{"formula": "Ba3ScP3", "sg": "P21/c", "xc": "HSE", "computed lowest direct bandgap [eV]": 2.07, "computed band-gap energy (incl. SOC) [eV]": 1.99}
{"formula": "SmCuS2", "sg": "P21/c", "xc": "r²SCAN", "electric field gradient Vzz at Cu [×10²¹ V/m²]": 1.49, "Cu-site field-gradient asymmetry parameter": 0.46, "Cu quadrupolar coupling constant CQ (absolute value) [MHz]": 7.95, "highest ν_NQR(Cu) [MHz]": 4.11}
{"formula": "AlSiO3", "sg": "P-31m", "case": "interstitial H", "xc": "HSE", "ε(+1/-1) − Ev [eV]": 3.73, "Ec − ε(+1/-1) [eV]": 3.08}
{"formula": "Cd₂Zr", "sg": "I4₁/amd, No. 141", "xc": "r²SCAN", "average volume per atom [Å³ per atom]": 21.3}
{"formula": "ZnHoCsTe₃", "sg": "Cmcm, No. 63", "xc": "optB86b-vdW", "heat of formation [eV per atom]": -1.11}
{"formula": "Zn₃TeSe₂", "sg": "Cc, No. 9", "case": "(101) surface plane, outermost layer Zn, subsurface ZnTeSe₂, from the bulk band edges", "xc": "r²SCAN+rVV10", "surface ionization energy [eV]": 5.65}
{"formula": "Al₃Ga₂Sb₃Te₃", "sg": "P1, No. 1", "xc": "MPB, on r²SCAN+rVV10 with the gap of HSE06", "remark": "the shortest wavelength that was tried", "minimum wavelength for anomalous GVD in a waveguide [nm]": 1038}
{"formula": "ordered Ga₁.₅Al₀.₅TaSbO₈", "sg": "P1, No. 1", "xc": "r²SCAN", "heat of formation [eV per atom]": -2.35}
{"formula": "CuPtGaO4", "sg": "Imma", "xc": "r²SCAN", "energy separation between the two highest valence bands [eV]": 0.00}
{"formula": "Sb₂S₃O₁₂", "sg": "P2₁/c, No. 14", "case": "interstitial O, in the growth environment that most promotes this defect", "xc": "r²SCAN with HSE06 band edges", "formation energy with the Fermi level at midgap [eV]": 0.67}
{"formula": "LiRbSO₄", "sg": "F4̄3m, No. 216", "xc": "HSE06+BSE", "binding energy E_bind of the lowest momentum-direct exciton [eV]": 1.388, "refractive index n at 589 nm with electron-hole interaction": 1.551}
{"formula": "PtSiS", "sg": "Pca2₁, No. 29", "xc": "r²SCAN0", "computed band gap Eg [eV]": 2.65}
{"formula": "Ir₂MnW", "sg": "I4/mmm, No. 139", "xc": "r²SCAN", "electric field gradient Vzz at Mn [×10²¹ V/m²]": 1.51, "Mn-site field-gradient asymmetry parameter": 0.00, "Mn quadrupolar coupling constant CQ (absolute value) [MHz]": 12.0, "highest ν_NQR(Mn) [MHz]": 3.61}
{"formula": "Ta₅Ti₂", "sg": "I4/mmm, No. 139", "xc": "r²SCAN", "heat of formation [eV per atom]": 0.04}
{"formula": "Er2SiO5", "sg": "P21/c", "case": "at 300 K", "xc": "r²SCAN", "heat-carrier mean free path (median) [nm]": 21, "median vg (heat carriers) [km/s]": 2.7, "median lifetime of heat-carrying phonons [ps]": 7.1}
{"formula": "NiCo₇Ti₄", "sg": "P2/m, No. 10", "xc": "PBEsol+DMFT", "highest long-lived on-site d-electron moment in the paramagnetic (PM) phase [Bohr magnetons]": 0.250, "maximum instantaneous local moment of a d shell [Bohr magnetons]": 1.637, "quasiparticle mass enhancement factor m*/mb": 1.402}